{"formula": "Bi1 Ca3 Cl3 O3", "sg": "Pnma, no. 62", "xc": "r²SCAN", "Froehlich coupling parameter of the electron polaron": 12.6, "mean longitudinal optical phonon energy [meV]": 30}
{"formula": "ordered Ba0.5Sr0.5Pd2Ge", "sg": "P-6m2, no. 187", "xc": "r²SCAN", "remark": "metallic, and in good metals electrons carry most of the heat", "B/G ratio": 2.90, "v_l [km/s]": 3.70, "transverse sound velocity [km/s]": 1.80, "average acoustic velocity [km/s]": 2.02, "Debye temp. [K]": 213, "lower limit of lattice thermal conductivity [W m⁻¹ K⁻¹]": 0.51}
{"formula": "Al3 P2 Sb1", "sg": "I-4m2, no. 119", "case": "under uniaxial strain of +2% in the [001] direction", "xc": "r²SCAN", "a [angstrom]": 4.008, "lattice parameter c [angstrom]": 17.45, "mass density [g cm⁻³]": 3.135, "mean nearest-neighbour distance [angstrom]": 2.445, "minimum first-shell coordination distance d_min of Al [angstrom]": 2.411, "maximum distance from Al to its first-shell neighbors [angstrom]": 2.614}
{"formula": "As1 Na2 Nb1 O6", "sg": "C2/c, no. 15", "xc": "r²SCAN", "energy above hull (E_hull) [meV/atom]": 0.0, "crystal binding energy relative to isolated atoms [eV/atom]": 5.06, "mass density [g cm⁻³]": 3.78}